Simulation summary

SevenNet-0 (machine-learned potential) predicts that Sn3GeO8 (space group Cmmm) has a cell volume of 284.3 Å³ and a number of formula units Z of 2.
MACE-MPA-0 (machine-learned potential) predicts that Ni3Se (space group Cmcm) has a cell volume (Z = 4) of 196.2 Å³ and a volume per atom of 12.26 Å³.
SevenNet-0+D3(BJ) (machine-learned potential) gives MgPbO2 (space group P4mm) a cell volume of 67.87 Å³, a number of formula units Z of 1 and a volume per atom of 16.97 Å³.
r2SCAN meta-GGA gives Zn2SSe (space group R-3m) a cell volume (hexagonal axes) of 209.9 Å³ and a number of formula units Z of 3.